compound & space group & method & remark & ΔE_mix vs. R3 Nb3WO6 and R3 Ta3WO6 [meV per atom] \\
\hline
rhombohedral TaNb2WO6 & No. 146 & PET-MAD-S 1.6 (machine-learned potential) & doubtful: the cell and its end members may not have kept one structure & -2.183 \\